Calculated properties

LaAg2GaSn (space group P4/nmm), Sn-119 Mossbauer data; r²SCAN; chemical isomer shift of tin relative to SnO2 or CaSnO3: 1.82 mm/s; quadrupole splitting ΔE_Q of Sn: -0.46 mm/s; EFG V_zz (Sn): 5.51 ×10²¹ V/m²; Sn quadrupolar asymmetry parameter η_Q: 0.00
SrFe2As2 (space group I4/mmm); HSE06+D3 (remark: in its own antiferromagnetic order); magnetization M: 0.00 μB per atom
TlCuZrSe3 (space group Cmcm), at 300 K; r²SCAN; median group velocity of heat-carrying phonons along the direction of highest thermal conductivity: 1.6 km s⁻¹; median heat-carrier lifetime in the most thermally conductive direction: 1.7 ps
PbAtBr2 (space group C2/m); r²SCAN+rVV10 shifted to the HSE06 gap; computed absorption onset energy minus bandgap: 0.52 eV; direct optical absorption onset E_onset at 10 μm⁻¹: 2.71 eV; coefficient of direct absorption for 589 nm light: 0.00 per μm; ideal solar cell efficiency for a 0.5 μm thick absorber with direct absorption only: 10.1 %
SrHg2In2 (space group I4/mmm); r²SCAN; electronic density of states near the Fermi level (within about 0.4 eV): 0.378 states/eV per atom
ScBr2Cl (space group C2/m); r²SCAN+rVV10; computed lowest direct bandgap: 2.98 eV
Fe3Ga2 (01-15) surface (space group R-3m), top layer Fe3Ga2, then Fe3Ga2; r²SCAN; work function φ: 4.58 eV
rhombohedral RbLuO2 (10-14)/cuprite Cu2O (110) heterointerface, fit 2; r²SCAN+rVV10 with HSE06 band edges; E_v(RbLuO2) - E_v(Cu2O): -1.49 eV; E_c(RbLuO2) - E_c(Cu2O): 1.73 eV
V4SiTe4 (space group Pbam); r²SCAN+rVV10 (remark: without LO-TO splitting); highest optical phonon frequency at Γ: 650 cm^-1
amorphous Si0.72Zr0.23P0.05O2.025; r²SCAN+rVV10 (remark: a learned potential made the glass); minimum thermal conductivity at 300 K (Cahill-Pohl model): 0.94 W m⁻¹ K⁻¹; high-temperature k_min from the Cahill model: 1.0 W m⁻¹ K⁻¹; longitudinal sound velocity: 5.25 km s⁻¹; shear wave speed: 3.06 km s⁻¹
P2O2S (space group P-3m1); r²SCAN; wavenumber of the lowest-lying optical phonon at the Brillouin zone centre (negative if imaginary): -97.76 cm^-1
Cr3AlC2 (space group P63/mmc); r²SCAN; mean Bader charge on chromium atoms: 0.99 e; mean Bader charge on aluminum atoms: 0.06 e; mean Bader charge on carbon atoms: -1.51 e
K4H3Br (space group Pmmm); vdW-DF3-opt2; ω_max(Γ) of the simulation cell: 688.9 cm^-1
W2S3Te (space group P3m1), -1% uniaxial strain along [11-20]; r²SCAN+rVV10; computed bandgap energy: 0.58 eV
CuMnIn2Se4 (space group I-42m); r²SCAN+rVV10 (remark: has imaginary modes; without LO-TO splitting); highest optical phonon frequency at Γ: 209 cm^-1
rhombohedral CoZrF6 (space group R-3); r²SCAN+U; √⟨u²⟩ per Cartesian component for Co at 0 K: 0.042 Å; √⟨u²⟩ per Cartesian component for Zr at 0 K: 0.037 Å; √⟨u²⟩ per Cartesian component for F at 0 K: 0.070 Å